Computed values

Task: estimate the r2SCAN result for tetragonal ScZr₄TiGe₄ (P4/m).
Answer: B_0 127 GPa

Task: estimate the DD-r2SCANH result for SrMg2H6 (P4/mmm) (at 16 GPa).
Answer: theoretical direct band gap 4.837 eV

Q: What does r2SCAN with spin–orbit coupling give for trigonal BaAgRhCl₆ (P312)?
A: The SOC-corrected r2SCAN band gap is 1.60 eV.

Task: estimate the r2SCAN+rVV10 result for Si₂N₂O (100) (Cmc2₁) with a LaGaO₃ (110) (Pnma) overlayer.
Answer: shortest film–substrate distance 1.63 Å

Q: What does r2SCAN give for triclinic Li₆CuB₄O₁₀ (P1)?
A: The B_0 is 63 GPa.

Task: estimate the PBEsol result for orthorhombic Li₂SOH₂ (Pmn2₁).
Answer: frequency of the lowest Γ-point optical mode (negative values denote imaginary frequencies) 99.15 cm-1

Task: estimate the r2SCAN result for YCu4Au (F-43m).
Answer: mean net atomic charge of Y from Bader analysis 1.71 e, mean net atomic charge of Cu from Bader analysis -0.21 e and mean net atomic charge of Au from Bader analysis -0.88 e

Q: What does PET-OMAD-S (machine-learned potential) give for tetragonal MgSiSb₂ (I4̄2d)?
A: The Hill shear modulus is 17.27 GPa, the Hill-averaged Young's modulus is 45.96 GPa, the C11 is 66.24 GPa, the C12 is 38.30 GPa, the C13 is 37.95 GPa and the C33 is 51.27 GPa.

Task: estimate the HSE06 result for C13H11ClN2O7 (P-1).
Answer: theoretical band gap E_g 3.72 eV

Task: estimate the r2SCAN result for monoclinic Ta₂CuP (P2₁/m).
Answer: reflectivity at 450 nm 49 %, reflectivity at 550 nm 51 %, reflectivity at 633 nm 52 % and reflectivity at 650 nm 53 %

Q: What does r2SCAN+rVV10 with HSE06 band edges give for AlF₃ (011̄2) (R3̄c) with a HgI₂ (001) (P4₂/nmc) overlayer?
A: The VBM of HgI₂ relative to AlF₃ is 7.18 eV and the CBM of HgI₂ relative to AlF₃ is -1.79 eV.

Q: What does HSE06 give for HfTiSe4 (C2/m)?
A: The theoretical band gap E_g is 0.46 eV.

Task: estimate the r2SCAN+rVV10 result for cubic LiCaSb (F4̄3m).
Answer: shear modulus G 29 GPa and elastic modulus (E) 69 GPa

Q: What does r2SCAN give for orthorhombic SrZnO₂ (Pna2₁) (remark: signs depend on the cell's orientation)?
A: The bare electronic contribution to r33 is -0.01 pm/V, the bare electronic contribution to r13 is 0.53 pm/V, the bare electronic contribution to r51 is 0.56 pm/V, the bare electronic contribution to r23 is 0.44 pm/V and the bare electronic contribution to r42 is 0.45 pm/V.

Q: What does r2SCAN give for monoclinic K₂ThCl₄IBr (Cm) (remark: doubtful: two programs disagree under PBEsol)?
A: The directional harmonic mean hole mass ⟨1/m_h*⟩⁻¹ is 7.935 m_e.

Q: What does r2SCAN+rVV10 give for ZrVTe4 (C2/m)?
A: The number of electrons in occupied 4d states per Zr atom is 2.9, the number of electrons in occupied 3d states per V atom is 3.8, the centre of gravity of the occupied V 3d states with respect to the Fermi energy is -1.68 eV, the number of electrons in occupied 5s states per Te atom is 1.8, the centre of gravity of the occupied Te 5s states with respect to the Fermi energy is -10.97 eV and the number of electrons in occupied 5p states per Te atom is 4.3.